- As1 Ni6 Sb1 (No. 123): DFT (r2SCAN) net spin magnetic moment including spin–orbit interaction 0.11 μB per formula unit
- As3 Ga8 P5 (No. 1), Ge-for-As substitution (Ge_{As}) (site 3 of 3), 1 in 6: vdW-DF-C09 (remark: doubtful: it includes the strain energy of another functional's geometry) ΔE_sub 1.11 eV